Simulation summary

ordered Sn$_{0.5}$Ge$_{0.5}$Se$_{2}$ (C2), uniaxially strained by -3% along [100], zero transverse strain by PET-OMat-S (machine-learned potential) => min. optical phonon freq. at Γ (imag. as negative) 43.50 1/cm
V$_{2}$WMn (F-43m) by r2SCAN => V 3d contribution to N(E$_{F}$) in states per eV per V atom 0.60, W 5d contribution to N(E$_{F}$) in states per eV per W atom 0.32, Mn 3d contribution to N(E$_{F}$) in states per eV per Mn atom 0.35
C8H9BrN2O4 (P-1) by r²SCAN+rVV10 shifted to the HSE06 gap => static refractive index n(0) 1.72, electronic dielectric constant 2.96, real part of the complex refractive index at 589 nm 1.75, long-wavelength birefringence 0.181, birefringence at 589 nm 0.202, Abbe number V$_{d}$ 27
C$_{8}$H$_{4}$O$_{4}$Zn (P2$_{1}$/c) by r²SCAN+rVV10 => elastic tensor component C$_{44}$ 11.9 GPa, elastic tensor component C$_{55}$ 15.6 GPa, elastic tensor component C$_{66}$ 13.7 GPa, elastic tensor component C$_{15}$ -11.0 GPa, elastic tensor component C$_{25}$ 1.6 GPa, elastic tensor component C$_{35}$ -10.1 GPa